Calculated properties

With PBEsol, we obtain for TiMo2CrC4 [Pmm2] a density of electronic states g(E) within roughly 0.4 eV on either side of the Fermi level of 0.580 states/eV per atom, a near-E_F spin polarization of -1.69 % and a max. atomic spin moment m_s of 0.156 μ_B.